AM05+U run on CdBe3S2Te2 (space group Pm) finished: volume = 20.7 Å³/atom